Computed values

ZnBeSe2 (space group R3m) was studied in HSE06 hybrid DFT, where its Raman scattering efficiency of the strongest peak above 50 cm⁻¹ (HSE06) equals 152.7 10⁻⁹ per cm and steradian, its total Raman scattering efficiency above 50 cm⁻¹ (HSE06, LO modes excluded) equals 457.1 10⁻⁹ per cm and steradian, its strongest-peak-to-total Raman area ratio A_peak/A_total (HSE06) equals 33 % and its ω_max(Γ) in HSE06 without LO-TO splitting equals 521 1/cm.